Simulation summary

monoclinic Cs₂NaAs₇ (P2₁/c, monoclinic) by r²SCAN+rVV10 => energy above hull 0.0 meV/atom, cohesive energy 2.87 eV/atom, density 4.17 g/cm³
tetragonal KNaMg₂Sb₂ (P4mm, tetragonal) by r²SCAN+rVV10 => energy above hull 14 meV/atom, cohesive energy 2.56 eV/atom, density 3.33 g/cm³, formation energy with spin-orbit coupling -0.679 eV/atom